Simulation summary

Compound	Space group	Theory	Result
OsMn₂Ge₅	No. 118	r2SCAN	cell volume (32 atoms) 482.9 Å³
ilmenite-type zinc metastannate	-	HSE06	unit cell volume (hexagonal axes, 30 atoms) 342.6 Å³
hexagonal hafnium diboride	-	r2SCAN+rVV10	conventional cell volume 29.49 Å³; number of formula units Z 1
Al₃PAsSb	No. 156	PET-MAD-S 1.6 (machine-learned potential)	unit cell volume (Z = 1) 145.0 Å³; volume per atom 24.17 Å³
Cd₄SSeTe₂	No. 111	r2SCAN	unit-cell volume (8 atoms) 247.8 Å³
BiSrPbSbO₆	No. 216	HSE06	conventional cell volume 608.1 Å³; number of formula units Z 4; volume per atom 15.20 Å³
Al₅B₂P₇	No. 160	PET-OMAD-S (machine-learned potential)	unit cell volume (hexagonal axes, Z = 3) 750.0 Å³
Pb₂SeTe	No. 141	PET-MAD-S 1.6 (machine-learned potential)	cell volume 520.1 Å³; number of atoms in the cell 16; volume per atom 32.50 Å³